Calculated properties

r2SCAN gives hexagonal Sr3La2Ge3 (#193) a net magnetization of 0.0 μB/atom.

r²SCAN+rVV10 predicts that hexagonal BaAl2As2 (#194) has a net magnetization of 0.0 μB/atom.

r²SCAN+rVV10 gives rhombohedral Bi2SnTe4 (#166) a net magnetization of 0.0 μB/atom.

r²SCAN+rVV10 gives monoclinic Rb2BrCl (#11) a net magnetization of 0.0 μB/atom.

r2SCAN predicts that monoclinic Ca2Pd2In (#15) has a net magnetization of 0.0 μB/atom.

HSE06 gives rhombohedral Pb2LuNbO6 (#146) a net magnetization of 0.0 μB/atom.

r2SCAN predicts that orthorhombic Cs2Te3 (#36) has a net magnetization of 0.0 μB/atom.

rev-vdW-DF2 predicts that hexagonal HfReSi (#189) has a net magnetization of 0.0 μB/atom.

r²SCAN+rVV10 predicts that monoclinic RhTeBr (#12) has a net magnetization of 0.0 μB/atom.

r2SCAN gives tetragonal TaNi2Pt (#139) a net magnetization of 0.0 μB/atom.

r²SCAN+rVV10 predicts that tetragonal Tl5Se2Cl (#130) has a net magnetization of 0.0 μB/atom.

r²SCAN+rVV10 predicts that orthorhombic K2SnSe3 (#36) has a net magnetization of 0.0 μB/atom.

r2SCAN gives tetragonal MoCoNi2 (#139) a net magnetization of 0.0 μB/atom.

r²SCAN+rVV10 predicts that orthorhombic Tl4AgInTe4 (#23) has a net magnetization of 0.0 μB/atom.

r2SCAN gives rhombohedral Cu3ZnS8 (#148) a net magnetization of 0.0 μB/atom.

r2SCAN predicts that RbSrBi2O6 (P4/mmm) has a net magnetization of 0.0 μB/atom.

r2SCAN predicts that tetragonal niobium monohydride (#119) has a net magnetization of 0.0 μB/atom.

r2SCAN gives HfTaCo2H6 (Amm2) a net magnetization of 0.0 μB/atom.

r2SCAN gives tetragonal Zr2P2SeS (#99) a net magnetization of 0.0 μB/atom.

HSE06 gives BaSrMo2O8 (I-4) a net magnetization of 0.0 μB/atom.

r²SCAN+U gives monoclinic NiCoFeO4 (#8) a net magnetization of 0.3 μB/atom.

rev-vdW-DF2 gives orthorhombic PbSnS2 (#26) a net magnetization of 0.0 μB/atom.

r²SCAN+rVV10 gives trigonal Pt3Pb2Te2 (#164) a net magnetization of 0.0 μB/atom.

r²SCAN+rVV10 predicts that monoclinic AgScF6 (#14) has a net magnetization of 0.0 μB/atom.